Calculated properties

r2SCAN meta-GGA predicts that BaPdP2 (Cmcm) has a zz component of the Ba electric-field-gradient tensor in its principal axis system of -2.00 ×10²¹ V/m², a quadrupole asymmetry parameter for barium of 0.20, a Ba NQCC (absolute value) of 11.4 MHz and a highest Ba NQR frequency of 5.73 MHz. r2SCAN+rVV10 gives Y6CTe2 (P21/c) a zz component of the C electric-field-gradient tensor in its principal axis system of -0.69 ×10²¹ V/m², a quadrupole asymmetry parameter for carbon of 0.76, a zz component of the Te electric-field-gradient tensor in its principal axis system of -6.73 ×10²¹ V/m² and a quadrupole asymmetry parameter for tellurium of 0.02. r2SCAN+rVV10 predicts that Cs6Ag2Br3Cl (C2/m) has a zz component of the Ag electric-field-gradient tensor in its principal axis system of 0.38 ×10²¹ V/m², a quadrupole asymmetry parameter for silver of 0.82, a zz component of the Cl electric-field-gradient tensor in its principal axis system of -0.32 ×10²¹ V/m², a quadrupole asymmetry parameter for chlorine of 0.01, a Cl NQCC (absolute value) of 0.622 MHz and a highest Cl NQR frequency of 0.311 MHz. r2SCAN meta-GGA predicts that antiperovskite Ca3PbO has a zz component of the Ca electric-field-gradient tensor in its principal axis system of -3.04 ×10²¹ V/m², a quadrupole asymmetry parameter for calcium of 0.00, a Ca NQCC (absolute value) of 3.00 MHz, a highest Ca NQR frequency of 0.642 MHz, a zz component of the Pb electric-field-gradient tensor in its principal axis system of 0.00 ×10²¹ V/m² and a zz component of the O electric-field-gradient tensor in its principal axis system of 0.00 ×10²¹ V/m². r2SCAN meta-GGA gives Mg8Pd2In3 (Cmmm) a zz component of the Pd electric-field-gradient tensor in its principal axis system of 3.43 ×10²¹ V/m², a quadrupole asymmetry parameter for palladium of 0.92, a Pd NQCC (absolute value) of 54.7 MHz and a highest Pd NQR frequency of 14.7 MHz. r2SCAN+U+rVV10 predicts that TiOSCl6 (P-1) has a zz component of the Ti electric-field-gradient tensor in its principal axis system of 1.85 ×10²¹ V/m², a quadrupole asymmetry parameter for titanium of 0.62, a Ti NQCC (absolute value) of 11.1 MHz, a highest Ti NQR frequency of 2.27 MHz, a zz component of the O electric-field-gradient tensor in its principal axis system of 12.2 ×10²¹ V/m² and a quadrupole asymmetry parameter for oxygen of 0.13. r2SCAN meta-GGA predicts that Hf3Mn2Ga6 (Pmmn) has a zz component of the Mn electric-field-gradient tensor in its principal axis system of 4.20 ×10²¹ V/m², a quadrupole asymmetry parameter for manganese of 0.20, a Mn NQCC (absolute value) of 33.5 MHz and a highest Mn NQR frequency of 9.98 MHz. r2SCAN meta-GGA gives Ba3B10O17Br2 (C2/c) a zz component of the Br electric-field-gradient tensor in its principal axis system of 8.20 ×10²¹ V/m², a quadrupole asymmetry parameter for bromine of 0.96, a Br NQCC (absolute value) of 61.2 MHz and a highest Br NQR frequency of 35.0 MHz. r2SCAN+rVV10 gives Ba3O2Br2 (C2/m) a zz component of the O electric-field-gradient tensor in its principal axis system of -1.54 ×10²¹ V/m², a quadrupole asymmetry parameter for oxygen of 0.10, an O NQCC (absolute value) of 0.953 MHz, a highest O NQR frequency of 0.285 MHz, a zz component of the Br electric-field-gradient tensor in its principal axis system of 1.44 ×10²¹ V/m² and a quadrupole asymmetry parameter for bromine of 0.95. r2SCAN meta-GGA gives Mn6FeRu (Cmmm) a zz component of the Fe electric-field-gradient tensor in its principal axis system of -7.16 ×10²¹ V/m², a quadrupole asymmetry parameter for iron of 0.02, a zz component of the Ru electric-field-gradient tensor in its principal axis system of -0.33 ×10²¹ V/m², a quadrupole asymmetry parameter for ruthenium of 0.75, a Ru NQCC (absolute value) of 3.67 MHz and a highest Ru NQR frequency of 1.01 MHz. r2SCAN+rVV10 gives LaRhBi2 (I4/mmm) a zz component of the La electric-field-gradient tensor in its principal axis system of -2.80 ×10²¹ V/m², a quadrupole asymmetry parameter for lanthanum of 0.00, a La NQCC (absolute value) of 14.0 MHz, a highest La NQR frequency of 2.99 MHz, a zz component of the Rh electric-field-gradient tensor in its principal axis system of -1.89 ×10²¹ V/m² and a quadrupole asymmetry parameter for rhodium of 0.00. r2SCAN meta-GGA gives Ir4Zn (I4/m) a zz component of the Zn electric-field-gradient tensor in its principal axis system of 0.91 ×10²¹ V/m², a quadrupole asymmetry parameter for zinc of 0.00, a Zn NQCC (absolute value) of 2.68 MHz and a highest Zn NQR frequency of 0.804 MHz. r2SCAN meta-GGA gives BiInSnO6 (P42nm) a zz component of the Bi electric-field-gradient tensor in its principal axis system of -11.7 ×10²¹ V/m², a quadrupole asymmetry parameter for bismuth of 0.97, a Bi NQCC (absolute value) of 119 MHz, a highest Bi NQR frequency of 18.2 MHz, a zz component of the In electric-field-gradient tensor in its principal axis system of 6.64 ×10²¹ V/m² and a quadrupole asymmetry parameter for indium of 0.29. r2SCAN meta-GGA predicts that TiPdZn (P63/mmc) has a zz component of the Ti electric-field-gradient tensor in its principal axis system of 1.42 ×10²¹ V/m², a quadrupole asymmetry parameter for titanium of 0.05, a Ti NQCC (absolute value) of 8.46 MHz, a highest Ti NQR frequency of 1.81 MHz, a zz component of the Pd electric-field-gradient tensor in its principal axis system of 7.42 ×10²¹ V/m² and a quadrupole asymmetry parameter for palladium of 0.02. r2SCAN+rVV10 predicts that NaCeBr4 (C2/m) has a zz component of the Na electric-field-gradient tensor in its principal axis system of 0.39 ×10²¹ V/m², a quadrupole asymmetry parameter for sodium of 0.59, a Na NQCC (absolute value) of 0.992 MHz and a highest Na NQR frequency of 0.524 MHz. r2SCAN meta-GGA predicts that BaRh3Pb6 (Cmcm) has a zz component of the Ba electric-field-gradient tensor in its principal axis system of -2.69 ×10²¹ V/m², a quadrupole asymmetry parameter for barium of 0.54, a Ba NQCC (absolute value) of 15.3 MHz and a highest Ba NQR frequency of 8.02 MHz. r2SCAN meta-GGA predicts that InNbF6 (R-3m) has a zz component of the In electric-field-gradient tensor in its principal axis system of 1.53 ×10²¹ V/m², a quadrupole asymmetry parameter for indium of 0.00, an In NQCC (absolute value) of 28.6 MHz, a highest In NQR frequency of 4.76 MHz, a zz component of the Nb electric-field-gradient tensor in its principal axis system of -1.64 ×10²¹ V/m² and a quadrupole asymmetry parameter for niobium of 0.00. r2SCAN meta-GGA predicts that Sr2AgCuSe2F2 (P-4m2) has a zz component of the Cu electric-field-gradient tensor in its principal axis system of -0.48 ×10²¹ V/m², a quadrupole asymmetry parameter for copper of 0.00, a Cu NQCC (absolute value) of 2.57 MHz, a highest Cu NQR frequency of 1.29 MHz, a zz component of the Se electric-field-gradient tensor in its principal axis system of 5.31 ×10²¹ V/m² and a quadrupole asymmetry parameter for selenium of 0.33. r2SCAN meta-GGA predicts that Ca4Zn3Al (R-3m) has a zz component of the Al electric-field-gradient tensor in its principal axis system of -0.05 ×10²¹ V/m², a quadrupole asymmetry parameter for aluminum of 0.00, an Al NQCC (absolute value) of 0.179 MHz and a highest Al NQR frequency of 0.054 MHz. r2SCAN+rVV10 gives In2BiAs (I-42d) a zz component of the In electric-field-gradient tensor in its principal axis system of -2.81 ×10²¹ V/m², a quadrupole asymmetry parameter for indium of 0.82, an In NQCC (absolute value) of 52.5 MHz, a highest In NQR frequency of 8.26 MHz and a quadrupole asymmetry parameter for bismuth of 0.00. r2SCAN meta-GGA gives VCo3In2 (P4/mmm) a zz component of the V electric-field-gradient tensor in its principal axis system of 2.69 ×10²¹ V/m², a quadrupole asymmetry parameter for vanadium of 0.00, a V NQCC (absolute value) of 3.38 MHz, a highest V NQR frequency of 0.724 MHz, a zz component of the In electric-field-gradient tensor in its principal axis system of -4.33 ×10²¹ V/m² and a quadrupole asymmetry parameter for indium of 0.00. r2SCAN meta-GGA predicts that ScMg2Pd2 (C2/m) has a zz component of the Sc electric-field-gradient tensor in its principal axis system of 4.17 ×10²¹ V/m², a quadrupole asymmetry parameter for scandium of 0.10, a Sc NQCC (absolute value) of 22.2 MHz, a highest Sc NQR frequency of 4.75 MHz, a zz component of the Mg electric-field-gradient tensor in its principal axis system of 0.37 ×10²¹ V/m² and a quadrupole asymmetry parameter for magnesium of 0.52. r2SCAN meta-GGA gives CeIrAl (Pnma) a zz component of the Al electric-field-gradient tensor in its principal axis system of -1.32 ×10²¹ V/m², a quadrupole asymmetry parameter for aluminum of 0.12, an Al NQCC (absolute value) of 4.69 MHz and a highest Al NQR frequency of 1.40 MHz. r2SCAN meta-GGA gives Ho(OH)3 (P63/m) a zz component of the O electric-field-gradient tensor in its principal axis system of 12.7 ×10²¹ V/m², a quadrupole asymmetry parameter for oxygen of 0.05, an O NQCC (absolute value) of 7.86 MHz, a highest O NQR frequency of 2.36 MHz, a zz component of the H electric-field-gradient tensor in its principal axis system of 4.50 ×10²¹ V/m² and a quadrupole asymmetry parameter for hydrogen of 0.01.